Computed values

- ScRhAu2 (space group P4/mmm, no. 123): r²SCAN unit cell volume 66.14 Å³, number of atoms in the cell 4
- ZnGa2GeN4 (space group Pmm2): GGA-PBEsol unit cell volume 91.39 Å³, number of atoms in the cell 8
- In2SeBr4 (space group I4/mmm, no. 139): r²SCAN+SOC unit cell volume (Z = 2) 488.2 Å³
- MgHf2Zr (space group P4mm, no. 99): GGA-PBEsol unit cell volume 87.68 Å³, number of formula units Z 1